When FeCo3 in Pm-3m is calculated with r2SCAN meta-GGA, the ε′(633 nm) is -10 and the imaginary dielectric function ε2(633 nm) is 23. When Ca2Pt3Au4 in Fmmm is calculated with r2SCAN meta-GGA, the ε′(633 nm) is -5.8 and the imaginary dielectric function ε2(633 nm) is 20. When Pd2CuAu4 in C2/m is calculated with r2SCAN meta-GGA, the ε′(633 nm) is -7.6 and the imaginary dielectric function ε2(633 nm) is 15. We ran r2SCAN+rVV10 on Ca2SnBi in P4/mmm and found that its ε′(633 nm) is -2.5 and its imaginary dielectric function ε2(633 nm) is 5.5. We ran r2SCAN meta-GGA on Sr5Ag4Zn in P4/mmm and found that its ε′(633 nm) is -1.1 and its imaginary dielectric function ε2(633 nm) is 7.5. We ran r2SCAN meta-GGA on Ni5Ga3Sn2 in Cmcm and found that its ε′(633 nm) is 0.92 and its imaginary dielectric function ε2(633 nm) is 14. When Mn6Zn2CN in P4/mmm is calculated with r2SCAN meta-GGA, the ε′(633 nm) is 7.1 and the imaginary dielectric function ε2(633 nm) is 17. When Ca2MgPd2Ga5 in P4/mbm is calculated with r2SCAN meta-GGA, the ε′(633 nm) is -11 and the imaginary dielectric function ε2(633 nm) is 20. We ran r2SCAN meta-GGA on Sr2PtIrN2 in Pmmm and found that its ε′(633 nm) is -0.68 and its imaginary dielectric function ε2(633 nm) is 4.4. When SrCaIrSi in R3m is calculated with r2SCAN+rVV10, the ε′(633 nm) is -1.2 and the imaginary dielectric function ε2(633 nm) is 8.6. When BaCa2LaCu in P4/mmm is calculated with r2SCAN meta-GGA, the ε′(633 nm) is -8.1 and the imaginary dielectric function ε2(633 nm) is 12. When SrAgGa3 in Cmcm is calculated with r2SCAN meta-GGA, the ε′(633 nm) is -9.0 and the imaginary dielectric function ε2(633 nm) is 17. When YZn6Ga6 in Immm is calculated with r2SCAN meta-GGA, the ε′(633 nm) is -26 and the imaginary dielectric function ε2(633 nm) is 36. We ran r2SCAN meta-GGA on Ca4Ag5Zn2 in P2/m and found that its ε′(633 nm) is -12 and its imaginary dielectric function ε2(633 nm) is 11. We ran r2SCAN meta-GGA on Ti8Bi in I4/mmm and found that its ε′(633 nm) is -1.7 and its imaginary dielectric function ε2(633 nm) is 20. When Cu2SiSe3 in Imm2 is calculated with r2SCAN meta-GGA, the ε′(633 nm) is 9.8 and the imaginary dielectric function ε2(633 nm) is 2.4. When VRh3Zn2 in Cmmm is calculated with r2SCAN meta-GGA, the ε′(633 nm) is 14 and the imaginary dielectric function ε2(633 nm) is 34. When kagome iron monostannide in P6/mmm is calculated with r2SCAN meta-GGA, the ε′(633 nm) is -4.8 and the imaginary dielectric function ε2(633 nm) is 15. We ran r2SCAN meta-GGA on LaCo2SiP in I4mm and found that its ε′(633 nm) is 3.3 and its imaginary dielectric function ε2(633 nm) is 14. We ran r2SCAN meta-GGA on CoAuSe4 in P2/m and found that its ε′(633 nm) is 11 and its imaginary dielectric function ε2(633 nm) is 20. When Sc3AlO in P63/mmc is calculated with r2SCAN meta-GGA, the ε′(633 nm) is 0.94 and the imaginary dielectric function ε2(633 nm) is 17. We ran r2SCAN meta-GGA on Sr2ZnSi in P21/m and found that its ε′(633 nm) is 0.08 and its imaginary dielectric function ε2(633 nm) is 15. We ran r2SCAN meta-GGA on Ti2Pd9Sb in P4/mmm and found that its ε′(633 nm) is 2.6 and its imaginary dielectric function ε2(633 nm) is 44. We ran r2SCAN meta-GGA on Nb6IrGa in Pm-3 and found that its ε′(633 nm) is -11 and its imaginary dielectric function ε2(633 nm) is 34.